DFT results

Compound & Space group & Functional & Conventional cell volume [Å³] & Number of formula units Z & Volume per atom [Å³] \\
\hline
LuAuSnS$_{3}$ & Cmcm, no. 63 & PET-OMat-S (machine-learned potential) & 581.6 & 4 & 24.23 \\
SnSi$_{5}$N$_{8}$ & Pm, no. 6 & DFT (r2SCAN) & 158.2 & 1 & 11.30 \\